formula & symmetry & functional & result \\
\hline
potassium tantalum selenide (KTaSe3) & Pna2_1 & r²SCAN+rVV10 & cell volume V (Z = 4) 542.0 Å³ \\
Ti5Pb & Cmmm & DFT-r2SCAN & cell volume V (Z = 2) 218.8 Å³ \\
LaInOSe2 & P4/nmm & MACE-MPA-0 (machine-learned potential) & unit cell volume (10 atoms) 232.3 Å³; volume per atom 23.23 Å³ \\
rubidium potassium silver arsenide (RbKAgAs) & P2_1/m & DFT-r2SCAN & unit cell volume (Z = 2) 251.1 Å³ \\
Zn2Si2S3Te3 & C2/m & DFT (LDA) & volume of the unit cell 419.7 Å³; number of atoms in the cell 20; volume per atom 20.98 Å³ \\
V2TaMoC4 & C2/m & PET-OMAD-S (machine-learned potential) & conventional cell volume (Z = 2) 155.0 Å³ \\
dicalcium nitride hydride (Ca2NH) & Fd-3m & PET-OMat-S (machine-learned potential) & cell volume V 1034 Å³; number of formula units Z 16; volume per atom 16.15 Å³ \\
Os3As2S4 & P2_1/c & DFT-r2SCAN & cell volume V (Z = 2) 292.7 Å³ \\